Calculated properties

With r²SCAN+rVV10, we obtain for CdSe [P63mc] a phonon entropy at 50 K of 18.0 J/(mol K), a phonon entropy at 100 K of 38.8 J/(mol K), a phonon entropy at 200 K of 68.2 J/(mol K), a phonon entropy at 298 K of 87.0 J/(mol K), a phonon entropy at 600 K of 121.2 J/(mol K) and a phonon entropy at 1000 K of 146.6 J/(mol K). In experiments on CdSe (hexagonal, P63mc), the standard entropy is 83.3 J/(mol K) (298 K).
Calculations on Y2Ir2Ga [C2/c] with r2SCAN meta-GGA yield an E above hull of 0.0 meV/atom, a cohesive energy of 6.01 eV atom⁻¹, a N(EF) of 0.64 per eV per atom, a band-structure Sommerfeld coefficient γ_band of 7.50 mJ/(mol K²), a ρ of 10.36 g/cm3 and a formation energy per atom including spin-orbit coupling of -0.933 eV atom⁻¹.
With r2SCAN meta-GGA, we obtain for Ti6PdCu [Pm-3] a lowest optical phonon frequency at Γ (imaginary shown as negative) of 141.3 cm-1, a mean linear expansion coefficient α at 300 K of 9.600 ppm/°C, a macroscopic Grüneisen parameter at 300 K of 1.552, a heat capacity Cp at 300 K of 196.00 J/(mol K) and an entropy (298.15 K) of 252.08 J/(mol K).
Calculations on Ba3Ti2TaO9 [P-3m1] with r²SCAN+U yield an E above hull of 3 meV/atom, a N(EF) of 0.14 per eV per atom, a band-structure Sommerfeld coefficient γ_band of 5.0 mJ/(mol K²), a ρ of 6.98 g/cm3 and a formation energy per atom including spin-orbit coupling of -3.396 eV atom⁻¹.
Calculations on Sr2NiIrZn6 [R-3m] with r2SCAN meta-GGA yield an E above hull of 5 meV/atom, a cohesive energy of 2.73 eV atom⁻¹, a N(EF) of 0.40 per eV per atom, a band-structure Sommerfeld coefficient γ_band of 9.3 mJ/(mol K²), a ρ of 6.72 g/cm3 and a formation energy per atom including spin-orbit coupling of -0.313 eV atom⁻¹.
With r2SCAN meta-GGA, we obtain for Ni3Au2Al2 [R-3m] an E above hull of 99 meV/atom, a cohesive energy of 4.32 eV atom⁻¹, a N(EF) of 0.49 per eV per atom, a band-structure Sommerfeld coefficient γ_band of 8.19 mJ/(mol K²), a ρ of 10.73 g/cm3 and a formation energy per atom including spin-orbit coupling of -0.330 eV atom⁻¹.
With r²SCAN+rVV10, we obtain for Hf0.71Si0.29O0.94N0.71 glass (remark: a learned potential made the glass) a lattice vibrational entropy at 300 K of 2.19 k_B per atom and a zero-point energy per atom of 79.2 meV/atom.
Calculations on Fe3Ga with platinum occupying 7 out of 15 iron sites with r2SCAN meta-GGA (remark: it fails the test of stability) yield a relative formation volume of -7.17 %, a formation energy (E_form) of -0.3442 eV/atom and an energy above the convex hull of competing phases of 0.0619 eV/atom.